First-principles data

Q: What does r2SCAN+D3(BJ) give for Te3As4 (R-3m)?
A: The unit cell volume (hexagonal axes) is 536.4 Å³ and the number of formula units Z is 3.

Task: estimate the r2SCAN meta-GGA result for As₇Ce₂Cu₉Mn₃ (P6̄, hexagonal).
Answer: unit cell volume (Z = 1) 339.1 Å³ and volume per atom 16.15 Å³

Task: estimate the r2SCAN meta-GGA result for Be₂GaRu₂ (I4/mmm, tetragonal).
Answer: unit cell volume 113.8 Å³, number of atoms in the cell 10 and volume per atom 11.38 Å³

Q: What does rigid-ion Morse (force field) give for Sr2ZrTiO6 (P4/mmm)?
A: The unit cell volume (10 atoms) is 133.1 Å³.

Task: estimate the HSE06+D3 result for ILi (P4/nmm, tetragonal).
Answer: unit cell volume 112.4 Å³, number of atoms in the cell 4 and volume per atom 28.11 Å³

Task: estimate the r2SCAN meta-GGA result for BrCl₂InRb₂ (Immm, orthorhombic).
Answer: unit cell volume 437.3 Å³ and number of atoms in the cell 12

Task: estimate the DFT-LDA result for Cu2HgGeS2Te2 (Fmm2).
Answer: unit cell volume (32 atoms) 738.2 Å³

Task: estimate the PBE0 result for Ba2Te7O16 (C2).
Answer: unit cell volume (Z = 2) 884.5 Å³

Task: estimate the HSE06 hybrid DFT result for AuCsF₄Rb₂ (Imm2, orthorhombic).
Answer: unit cell volume 367.0 Å³ and number of atoms in the cell 16

Q: What does r2SCAN meta-GGA give for HfTi2N (Cmmm)?
A: The unit cell volume is 118.6 Å³, the number of atoms in the cell is 8 and the volume per atom is 14.82 Å³.

Q: What does r2SCAN meta-GGA give for GeMoY (P4/nmm, tetragonal)?
A: The unit cell volume (6 atoms) is 119.5 Å³.

Q: What does r2SCAN meta-GGA give for Bi₂Hf₆Mn (P6̄2m, hexagonal)?
A: The unit cell volume is 195.9 Å³ and the number of formula units Z is 1.